r2SCAN run on tetragonal Ir₂MnHf₃ (P4/mmm) finished: Bader partial charge averaged over Hf sites = 1.57 e, Bader partial charge averaged over Mn sites = -1.04 e, Bader partial charge averaged over Ir sites = -1.83 e
r2SCAN run on Ho4N2S3 (C2/m) finished: Bader partial charge averaged over Ho sites = 1.95 e, Bader partial charge averaged over N sites = -1.79 e, Bader partial charge averaged over S sites = -1.40 e